Computed values

PET-OMat-S (machine-learned potential) run on rhombohedral BaSrBiVO6 in No. 146, using the BaSrBiSbO6 cell parameters (remark: without LO-TO splitting) finished: top zone-centre optical mode = 702 cm^-1
MACE-MPA-0 (machine-learned potential) run on tetragonal CaZnO2 in No. 123 finished: lowest zone-center optical phonon frequency (negative if imaginary) = -132.1 cm^-1
r²SCAN run on amorphous Al2SiO5, interstitial Li, mean over sites, Fermi level at the valence band's top, against bcc Li (remark: the same calculation in HSE06 failed its lab check; a learned potential made the glass) finished: defect formation energy (q = +1) = -4.47 eV, defect formation energy (q = 0) = 0.04 eV
r²SCAN+U run on Li2NiP4O12 in Cc finished: nearest-neighbour P–O distance = 1.47 Å, nearest-neighbour Li–O distance = 1.92 Å, nearest-neighbour Ni–O distance = 2.02 Å
r²SCAN+rVV10 run on monoclinic Mn2PaSe6 in No. 12 finished: computed energy gap = 0.00 eV
r²SCAN run on La2Pt3Ga2 in Cmcm finished: ρλ product along the least favorable axis = 35.8 ×10⁻¹⁶ Ω m²
r²SCAN+rVV10 run on a-Ge–As–Se (27 at.% Ge, 38 at.% As and 35 at.% Se) (remark: a learned potential made the glass; this method failed its lab check; its conductivities tend to be low) finished: thermal conductivity at 300 K from Allen-Feldman theory = 0.167 W/(m·K), coefficient of thermal diffusivity at 300 K = 0.115 mm²/s
HSE06 run on orthorhombic CeTeI in No. 59 finished: computed smallest direct gap = 2.61 eV
r²SCAN run on hexagonal Ba(ClO4)2·3H2O in No. 176 finished: formation energy = -0.88 eV per atom; vs lab value: formation enthalpy -405.4 kcal/mol for Ba(ClO4)2(H2O)3 (298 K)
r²SCAN run on Rh2ZnGe in Fm-3m finished: DOS at the Fermi level = 0.35 per eV per atom
optB88-vdW run on SrInAlGe2 in P3m1, (11-20) surface, 4.4 Å film finished: surface electron affinity χ = 3.73 eV
vdW-DF2 run on orthorhombic WMo2 in No. 69 finished: lowest zone-center optical phonon frequency (negative if imaginary) = 118.1 cm^-1